{"formula": "Na2MgGeO4", "sg": "Pc", "xc": "r2SCAN meta-GGA", "remark": "signs depend on the cell's orientation", "electronic contribution to the electro-optic coefficient r11 [pm/V]": -0.19, "electronic contribution to the electro-optic coefficient r31 [pm/V]": 0.06, "electronic contribution to the electro-optic coefficient r53 [pm/V]": 0.06, "electronic contribution to the electro-optic coefficient r62 [pm/V]": 0.00, "electronic contribution to the electro-optic coefficient r21 [pm/V]": 0.00, "electronic contribution to the electro-optic coefficient r51 [pm/V]": 0.16}
{"formula": "MgFeC2O6 (011) surface", "sg": "P-1", "case": "outermost layer 2 O, subsurface MgFeC2O2", "xc": "r2SCAN+U", "tensile surface stress τ averaged over in-plane directions [N/m]": 1.2}
{"formula": "GaY5S5", "sg": "C2/m", "xc": "r2SCAN meta-GGA", "compression modulus [GPa]": 68}
{"formula": "GaCuS2", "sg": "Pmn21", "xc": "r2SCAN + spin-orbit coupling", "remark": "The undoped crystal's own electrons and holes change the coefficient by 10 μV/K or more up to 10¹⁹ per cm³ at 300 K, up to 10²⁰ at 600 K and up to 10²⁰ at 900 K, and the second set's often at heavier doping and lower temperature too. Those values, of which some even have their sign reversed, hang on the gap, and on giving electrons and holes the same relaxation time. r2SCAN can close a real gap. HSE06 gives these bands a gap of 0.73 eV", "intrinsic electrical conductivity divided by the relaxation time at 300 K [×10¹⁸ per Ω m s]": 0.76, "intrinsic electrical conductivity divided by the relaxation time at 600 K [×10¹⁸ per Ω m s]": 2.1, "intrinsic electrical conductivity divided by the relaxation time at 900 K [×10¹⁸ per Ω m s]": 3.7}
{"formula": "TiNbAlC", "sg": "P63mc", "xc": "r2SCAN meta-GGA", "g(EF) [per eV per atom]": 0.32}
{"formula": "Ga7Cu2Y3", "sg": "Cmmm", "xc": "r2SCAN meta-GGA", "resistivity–mean free path product along the worst axis [×10⁻¹⁶ Ω m²]": 39.7}
{"formula": "Mg3Ba2Ge4", "sg": "C2/m", "xc": "r2SCAN meta-GGA", "elastic tensor component C46 [GPa]": 3.1}
{"formula": "IrCoTi2Zr2Si4", "sg": "C222", "xc": "BEEF-vdW", "net magnetization [Bohr magnetons per atom]": 0.14}